Computed values

| formula | symmetry | system | theory | Δμ_tot [μ_B] |
|---|---|---|---|---|
| SiB3 | Imma | neutral Si vacancy, site 8h at 0 0.15 0.0, Si-rich | r²SCAN | 0.0 |
| Na2CaUF8 | I-4m2 | point defect V_Ca^{0}, Ca-rich | r2SCAN+U | -2 |